1. potassium hexafluoroiodate (KIF6) (space group No. 148): the Bethe-Salpeter equation (on r²SCAN's bands) lowest singlet exciton binding energy from the Bethe–Salpeter equation 2.230 eV, energy offset ΔE of the lowest optically bright exciton from the lowest singlet state 0.000 meV, total oscillator strength f_tot of the first bright exciton 2.45 per nm³, polarization-maximized oscillator strength of the lowest bright excitonic transition 3.7 per nm³, exciton singlet–triplet splitting 1692.5 meV
2. CsCu3Se2 (space group P-3m1): HSE06 calculated energy band gap 2.51 eV
3. SbAsF8 (space group No. 1): rev-vdW-DF2 calculated smallest direct gap 4.02 eV
4. Nb3Rh3Cs2Te12 (space group No. 1): r²SCAN+rVV10 calculated smallest direct gap 0.69 eV
5. CsCl-type AlOs: PBEsol compression modulus 256 GPa
6. CNBr (space group No. 59): HSE06 calculated energy band gap 6.35 eV
7. lanthanum metaphosphate (LaP3O9) (space group No. 14): HSE06 calculated energy band gap 7.60 eV
8. Li2Mn3B2O7 (space group Cc): r²SCAN max. atomic moment 3.93 μ_B, spontaneous magnetization 0.00 T, energy of the lowest non-ferromagnetic order relative to the ferromagnetic state -173.4 meV per magnetic atom